DFT results

At the HSE06 with charge correction, and PBE+U band edges corrected to HSE06 level, carbon in GaN shows an energy of the defect level above the VB edge of 0.9545 eV and an emitted photon energy hν of 1.93 eV.